Within DFT (r2SCAN), Cs2H2As2O7 in C2/c is found to have a volume per atom of 17 Å³/atom.
Within MACE-MPA-0 (machine-learned potential), Zn4MgS3Te2 in R3m is found to have a volume per atom of 25 Å³/atom.
ilmenite SnCdO3 in R-3 was studied in DFT (r2SCAN), where its volume per atom equals 13 Å³/atom.
Within DFT (r2SCAN), TaSc5N6 in C2/m is found to have a volume per atom of 11 Å³/atom.
Within r2SCAN+rVV10, AgKBr4 in C2/c is found to have a volume per atom of 31 Å³/atom.
Bi2VTi4 in I4/mcm was studied in MACE-MPA-0 (machine-learned potential), where its volume per atom equals 20 Å³/atom.
CdTlAsBr6 in P312 was studied in SevenNet-l3i5 (machine-learned potential), where its volume per atom equals 36 Å³/atom.
Be2Si2PSb3 in C2 was studied in PET-OMat-S (machine-learned potential), where its volume per atom equals 23 Å³/atom.
Within DFT (r2SCAN), SnSrSc2O6 in R3 is found to have a volume per atom of 13 Å³/atom.
Within RPBE, Re2C in P6_3/mmc is found to have a volume per atom of 12 Å³/atom.
Within DFT (LDA), CdI2-type HfS2 is found to have a volume per atom of 20 Å³/atom.
Within DFT (r2SCAN), Pd8Si in I4/mmm is found to have a volume per atom of 15 Å³/atom.